Formula, Functional, Remark, Result
Mg(10-11) with a Ta5Ge3(110) overlayer, r2SCAN+rVV10, -, work per unit area to separate the interface into two free surfaces 2.34 J/m²; shortest nearest-neighbor distance across the interface 2.69 angstrom; contact potential Vc 0.244 eV
I41/amd YSi2(101) on P63mc AlN(10-10), r2SCAN+rVV10, this method failed a lab check: work of separation, work per unit area to separate the interface into two free surfaces 1.93 J/m²
SrGeO3(10-1) with a PbSe(111) overlayer, r2SCAN+rVV10, -, work per unit area to separate the interface into two free surfaces 0.42 J/m²; shortest nearest-neighbor distance across the interface 2.42 angstrom; interfacial dipole energy -0.27 eV
BaSiF6(10-10) with a Ni2Si(100) overlayer, r2SCAN+rVV10, this method failed a lab check: work of separation, work per unit area to separate the interface into two free surfaces 0.472 J/m²
rhombohedral GeTe(11-20) with a TiW(100) [bcc (100)] overlayer, r2SCAN+rVV10, this method failed a lab check: work of separation, work per unit area to separate the interface into two free surfaces 2.97 J/m²
BaI2(001) with an InSe(0001) [P6_3/mmc] overlayer, r2SCAN+rVV10, -, work per unit area to separate the interface into two free surfaces 0.206 J/m²; shortest nearest-neighbor distance across the interface 3.60 angstrom; interfacial dipole energy -0.159 eV
rhombohedral GeTe(11-20) with a CdCl2(0001) overlayer, r2SCAN+rVV10, -, work per unit area to separate the interface into two free surfaces 0.20 J/m²; shortest nearest-neighbor distance across the interface 3.55 angstrom; interfacial dipole energy -0.08 eV
Sb2Te2Se(0001) with a NbSe2(0001) overlayer, r2SCAN+rVV10, this method failed a lab check: work of separation, work per unit area to separate the interface into two free surfaces 0.323 J/m²
Sb(0001)/Y2SiO5(001) stack, r2SCAN+rVV10, this method failed a lab check: a work of adhesion's change between two substrates, reversible work per unit area to separate the interface into two free surfaces 0.42 J/m²; adhesion work (no more than twice the surface energy of the metal) 0.42 J/m²; θc 67 deg
Ti2GaN(0001) with a Ta5Ge3(110) overlayer, r2SCAN+rVV10, -, work per unit area to separate the interface into two free surfaces 4.88 J/m²; shortest nearest-neighbor distance across the interface 2.74 angstrom; contact potential Vc -0.77 eV
CoSi2(111) with a Cu3Al(001) overlayer, r2SCAN+rVV10, -, work per unit area to separate the interface into two free surfaces 2.68 J/m²; shortest nearest-neighbor distance across the interface 2.20 angstrom; contact potential Vc -0.421 eV
rhombohedral LaAlO3(10-14) with a CaTiO3(100) overlayer, r2SCAN+rVV10, -, work per unit area to separate the interface into two free surfaces 3.30 J/m²; shortest nearest-neighbor distance across the interface 1.91 angstrom; interfacial dipole energy -0.215 eV
Ru(0001) on Ta2O5(111) (B-type pentoxide structure), r2SCAN+rVV10, this method failed a lab check: a work of adhesion's change between two substrates, reversible work per unit area to separate the interface into two free surfaces 1.58 J/m²; adhesion work (no more than twice the surface energy of the metal) 1.58 J/m²; θc 121 deg
"Fm-3m LiBr(100) on I-42d CuInS2(110), fit 2", r2SCAN+rVV10, -, work per unit area to separate the interface into two free surfaces 0.397 J/m²; shortest nearest-neighbor distance across the interface 2.48 angstrom; interfacial dipole energy -0.458 eV
"I-42d ZnSnP2(100) on F-43m CuBr(100), fit 2", r2SCAN+rVV10, -, reversible work per unit area to separate the interface into two free surfaces 1.10 J/m²; distance between the closest film and substrate atoms 2.17 angstrom; dipole at the interface -0.42 eV
"LaOS(111) with a SrHCl(001) overlayer, coincidence cell 2", r2SCAN+rVV10, -, work per unit area to separate the interface into two free surfaces 0.348 J/m²; shortest nearest-neighbor distance across the interface 3.04 angstrom; interfacial dipole energy 0.0498 eV
Cu(001)/VN(110) stack, r2SCAN+rVV10, -, reversible work per unit area to separate the interface into two free surfaces 2.85 J/m²; adhesion work (no more than twice the surface energy of the metal) 2.85 J/m²; θc 65.9 deg; interfacial distance 1.87 angstrom
F-43m CdS(110) on Pm-3m BaSnO3(110), r2SCAN+rVV10, -, work per unit area to separate the interface into two free surfaces 1.32 J/m²; shortest nearest-neighbor distance across the interface 2.48 angstrom; interfacial dipole energy 0.386 eV
La2O2Se(0001) with a hexagonal MoTe2(0001) overlayer, r2SCAN+rVV10, -, work per unit area to separate the interface into two free surfaces 0.37 J/m²; shortest nearest-neighbor distance across the interface 3.27 angstrom; interfacial dipole energy 0.13 eV
ScGe(010) with a NbIr3(100) overlayer, r2SCAN+rVV10, -, work per unit area to separate the interface into two free surfaces 4.63 J/m²; shortest nearest-neighbor distance across the interface 2.56 angstrom; contact potential Vc 2.13 eV
Sb2TeSe2(0001) with a rhombohedral Al2O3(0001) overlayer, r2SCAN+rVV10, -, work per unit area to separate the interface into two free surfaces 0.419 J/m²; shortest nearest-neighbor distance across the interface 2.97 angstrom
HfS3(001) with a cubic CdS(110) overlayer, r2SCAN+rVV10, -, work per unit area to separate the interface into two free surfaces 0.23 J/m²; shortest nearest-neighbor distance across the interface 3.27 angstrom; interfacial dipole energy 0.31 eV
P4/nmm NdSF(001) on R-3 ZnPdF6(11-20), r2SCAN+rVV10, -, work per unit area to separate the interface into two free surfaces 0.55 J/m²; shortest nearest-neighbor distance across the interface 2.20 angstrom; interfacial dipole energy -1.46 eV
BaF2(111) with a LaB6(111) overlayer, r2SCAN+rVV10, this method failed a lab check: work of separation, work per unit area to separate the interface into two free surfaces 0.558 J/m²
P212121 Ag2SiO3(010) on Pnma Ca2Si(100), r2SCAN+rVV10, -, work per unit area to separate the interface into two free surfaces 2.98 J/m²; shortest nearest-neighbor distance across the interface 2.19 angstrom; interfacial dipole energy 3.04 eV
Ba(110) on TaN-ended Ta2N(11−21) (ε-Fe2N structure), r2SCAN+rVV10, -, reversible work per unit area to separate the interface into two free surfaces 1.64 J/m²; adhesion work (no more than twice the surface energy of the metal) 0.80 J/m²; θc 0 deg; interfacial distance 2.77 angstrom
Sb(0001)/baddeleyite-structured ZrO2(111) stack, r2SCAN+rVV10, this method failed a lab check: a work of adhesion's change between two substrates, reversible work per unit area to separate the interface into two free surfaces 0.32 J/m²; adhesion work (no more than twice the surface energy of the metal) 0.32 J/m²
Cu3Sn(001) with a BaNbO3(100) overlayer, r2SCAN+rVV10, -, work per unit area to separate the interface into two free surfaces 1.31 J/m²; shortest nearest-neighbor distance across the interface 2.15 angstrom; contact potential Vc -2.03 eV
"CdZnTe2(100) [zincblende (110)] with an Al(100) overlayer, coincidence cell 3", r2SCAN+rVV10, this method failed a lab check: work of separation, work per unit area to separate the interface into two free surfaces 0.562 J/m²
Ca5P3O12F(11-20) with a CaO(100) overlayer, r2SCAN+rVV10, -, work per unit area to separate the interface into two free surfaces 0.682 J/m²; shortest nearest-neighbor distance across the interface 2.22 angstrom; interfacial dipole energy 0.108 eV
Cu3Au(111)/MgWO4(010) stack, r2SCAN+rVV10, this method failed a lab check: a work of adhesion's change between two substrates, reversible work per unit area to separate the interface into two free surfaces 0.65 J/m²; adhesion work (no more than twice the surface energy of the metal) 0.65 J/m²; θc 127 deg
VTc(111) with a TaSi2(0001) overlayer, r2SCAN+rVV10, -, work per unit area to separate the interface into two free surfaces 4.94 J/m²; shortest nearest-neighbor distance across the interface 2.35 angstrom; contact potential Vc 0.23 eV